DFT results

At the r2SCAN meta-GGA level, TiRh₂Ge₂ (space group I4/mmm, no. 139) (+3% biaxial strain in the (001) plane, other dimensions held) shows an average DOS within approximately ±0.2 eV of the Fermi level of 0.654 states/eV per atom, an energy relative to the unstrained structure of 30.50 meV atom⁻¹ and an avg. in-plane stress (+ = tension) of 9.490 GPa.